1. 8H-barium manganite: r2SCAN+U C11 206 GPa, C12 71.1 GPa, C13 46.2 GPa, C33 278 GPa, C44 34.7 GPa